Computed values

HSE06 + spin-orbit coupling run on BaCdPF (space group #129), hole carriers finished: peak thermoelectric power factor per relaxation time at 300 K = 17 ×10¹⁰ W/(m K² s), peak thermoelectric power factor per relaxation time at 600 K = 36 ×10¹⁰ W/(m K² s), peak thermoelectric power factor per relaxation time at 900 K = 52 ×10¹⁰ W/(m K² s)